| compound | symmetry | functional | remark | result |
|---|---|---|---|---|
| lanthanum zirconate pyrochlore | - | r2SCAN | - | total spin moment 0.00 μB per formula unit |
| PuTe3 | Cmcm | r2SCAN+rVV10 | - | magnetic moment 4.83 μB/formula unit |
| KPb5F11 | Amm2 | r2SCAN | - | total spin moment per formula unit 0.00 μB |
| nickel disulfide | Pnnm | r2SCAN | - | M_tot 0.00 μB per formula unit |
| Rb3UNp3S8 | R-3m | r2SCAN+rVV10 | - | net magnetic moment 14.00 μB/formula unit |
| K6Na6WO6 | R-3 | r2SCAN | - | net magnetic moment 0.00 μB per formula unit |
| PbSe2 | Pa-3 | r2SCAN+rVV10 | - | total magnetic moment 0.00 μB per formula unit |
| GdPdGe | P-62m | PBEsol | another spin order may be lower | total magnetic moment 7.10 μB/formula unit |
| Rb2KCrO4 | P2_1 | r2SCAN+U | the magnetic order is undecided | magnetic moment per formula unit 1.00 μB |
| Sr2Y5As4 | P-3m1 | r2SCAN | - | total spin moment per formula unit 0.24 μB |
| technetium tribromide | Fddd | r2SCAN+rVV10 | - | magnetic moment 2.0 μB per formula unit |
| Cu3Au | I4/mmm | r2SCAN | - | total magnetic moment 0.00 μB/formula unit |
| Zn3RuI8 | P6_3mc | HSE06+D3 | - | total spin moment 0.00 μB/formula unit |
| Sc3Mn7B2 | R-3m | r2SCAN | - | net magnetic moment 0.00 μB per formula unit |
| Na3GaO3 | P2_1/c | r2SCAN | - | net magnetic moment 0.00 μB/formula unit |
| WONF | Pnma | r2SCAN+rVV10 | - | total magnetization per formula unit 0.00 μB |